| Formula | Symmetry | System | Functional | Remark | Result |
|---|---|---|---|---|---|
| Hf6PdTe2 | P-62m | - | DFT (r2SCAN) | - | mean Bader charge (Hf) 0.95 e; mean Bader charge (Pd) -2.22 e; mean Bader charge (Te) -1.74 e |
| RbPu(CO3)2 | C2/c | - | DFT (r2SCAN) | - | energy above hull 0.0 meV/atom; cohesive energy 5.83 eV/atom; density 5.15 g/cm³; formation energy with spin-orbit coupling -2.194 eV/atom |
| CaSbS2F | P4/nmm | neutral missing S atom, 2c site (0.25, 0.25, 0.38), under S-rich conditions | r2SCAN+rVV10 | Another defect let the crystal relax to a form that is 11 meV per atom lower, so the crystal is unstable at 0 K, and these numbers are for the undistorted form | defect formation energy 1.5 eV |
| MnPt2Zn | P4/mmm | - | DFT (r2SCAN) | - | interband ε2 (3 eV) 13; interband ε2 (5 eV) 6.9 |